Computed values

Within DFT-PBE, HfZrO4 (Pc) is found to have a unit cell volume (12 atoms) of 137.4 Å³.
Within DFT-r2SCAN, hexagonal Sc₃NiAl₃Si₂ (P-62m) is found to have a cell volume V (Z = 1) of 147.9 Å³.
Within rigid-ion Morse (force field), cubic GeSiO₄ (F-43m) is found to have a unit cell volume of 452.7 Å³ and a number of formula units Z of 4.
monoclinic Ba₂CaMg₂ (P2₁/m) was studied in DFT-r2SCAN, where its unit-cell volume (Z = 2) equals 429.1 Å³.
Within rev-vdW-DF2, trigonal Pr₃Nd₂N₄ (P-3m1) is found to have a unit cell volume of 176.0 Å³ and a number of atoms in the cell of 9.
Within mBEEF, cubic La₇In (Fm-3m) is found to have a conventional cell volume of 1061 Å³, a number of atoms in the cell of 32 and a volume per atom of 33.17 Å³.
Ba3Pd2P4 (C2/m) was studied in DFT-PBEsol, where its cell volume (18 atoms) equals 415.5 Å³.
Within PBE+D3(BJ), ScTaSb2Cl2 (P2/m) is found to have a volume of the conventional unit cell of 137.9 Å³ and a number of atoms in the cell of 6.
trigonal CdHgZn₄Se₆ (P3m1) was studied in MACE-MPA-0+D3(BJ) (machine-learned potential), where its cell volume (Z = 1) equals 298.2 Å³ and its volume per atom equals 24.85 Å³.
MnNiTe2 (P-3m1) was studied in DFT-PBEsol, where its conventional cell volume (Z = 1) equals 75.68 Å³ and its volume per atom equals 18.92 Å³.
NiAs-type niobium monosulfide was studied in vdW-DF2 (remark: doubtful: it relaxed to a cell whose proportions differ from the given one's by over 8%), where its unit-cell volume equals 70.16 Å³ and its number of atoms in the cell equals 4.
Within DFT-r2SCAN, tetragonal TlCuO (I-4m2) is found to have a cell volume of 455.8 Å³ and a number of atoms in the cell of 24.
monoclinic Cs₂Zn₁₀P₃Br₁₃ (Pc) was studied in r2SCAN+rVV10, where its unit cell volume (56 atoms) equals 1588 Å³.
orthorhombic ordered RhSn₀.₅Si₀.₅ (Pmmn) was studied in DFT-r2SCAN, where its unit cell volume equals 131.6 Å³, its number of atoms in the cell equals 8 and its volume per atom equals 16.45 Å³.
triclinic C₁₅H₁₂BrN₃O (P-1) was studied in r2SCAN+rVV10, where its volume of the unit cell (Z = 2) equals 624.0 Å³.
Within EAM (force field), tetragonal Ta₂Ni₂Al (P4/mbm) is found to have a unit cell volume of 148.3 Å³, a number of formula units Z of 2 and a volume per atom of 14.83 Å³.
orthorhombic BiIn₂Te₃ (Immm) was studied in r2SCAN+rVV10, where its volume of the conventional unit cell (Z = 2) equals 377.3 Å³.
Within DFT-PBE, hexagonal tin (Sn) (P6₃/mmc) is found to have a volume of the unit cell of 294.1 Å³, a number of atoms in the cell of 8 and a volume per atom of 36.76 Å³.
Within Stillinger-Weber (force field), monoclinic Cd₉ZnHg₂S₁₂ (Cm) is found to have a conventional cell volume (48 atoms) of 1173 Å³ and a volume per atom of 24.44 Å³.
triclinic Pt₁₃B₂ (P-1) was studied in DFT-r2SCAN, where its unit cell volume (Z = 1) equals 228.2 Å³.
monoclinic Sc₂Pd₅PtSi (Cm) was studied in DFT-PBEsol, where its cell volume (Z = 2) equals 290.1 Å³.
Within PET-MAD-S 1.6 (machine-learned potential), orthorhombic SrCaScAg₄Ge₃ (I2₁2₁2₁) is found to have a cell volume V of 871.2 Å³ and a number of atoms in the cell of 40.
monoclinic HfSi₄Ge₂C₇ (Cm) was studied in PET-OMAD-S (machine-learned potential), where its conventional cell volume (Z = 2) equals 322.0 Å³.
Sr2BiTaO6 (P4/mmm) was studied in DFT-r2SCAN, where its volume of the unit cell (10 atoms) equals 152.3 Å³ and its volume per atom equals 15.23 Å³.
Hf3ZrN4 (P-6m2) was studied in DFT-r2SCAN, where its unit-cell volume equals 94.00 Å³, its number of formula units Z equals 1 and its volume per atom equals 11.75 Å³.
Within DFT-HSE06, tetragonal Bi₂CoFeO₆ (P4mm) is found to have a unit cell volume (10 atoms) of 132.4 Å³.
rock-salt cesium fluoride (Fm-3m) was studied in HSE06+D3, where its unit cell volume equals 210.6 Å³ and its number of atoms in the cell equals 8.
Within DFT-PBEsol, orthorhombic ordered Nb₀.₂₅Ta₀.₇₅ (Cmmm) is found to have a unit cell volume of 141.2 Å³, a number of atoms in the cell of 8 and a volume per atom of 17.65 Å³.
Within DFT-r2SCAN, Fe6CoAl (P4/mmm) is found to have a conventional cell volume of 94.80 Å³ and a number of atoms in the cell of 8.
rhombohedral Mn₃GeC (R-3m) was studied in DFT-PBE, where its cell volume (hexagonal axes, 15 atoms) equals 167.8 Å³ and its volume per atom equals 11.19 Å³.
BiTeSe (C2/m) was studied in r2SCAN+rVV10, where its unit cell volume (Z = 4) equals 394.4 Å³.
orthorhombic Zr₅Ge₂Bi₂ (Cmce) was studied in DFT-r2SCAN, where its cell volume V (Z = 4) equals 797.0 Å³ and its volume per atom equals 22.14 Å³.